DFT results

| Formula | Symmetry | Theory | Result |
|---|---|---|---|
| GeNb2V3 | P6_3/mmc, No. 194 | r²SCAN | cell volume V 179.8 Å³; number of formula units Z 2 |
| BGaO4Pb | Pnma, No. 62 | r²SCAN | cell volume V (28 atoms) 344.1 Å³ |
| CoInIrSc | I-4m2, No. 119 | r²SCAN | cell volume V 125.7 Å³; number of atoms in the cell 8 |
| Al2As2GaP | I-4m2, No. 119 | GFN1-xTB (tight binding) | cell volume V 266.2 Å³; number of formula units Z 2 |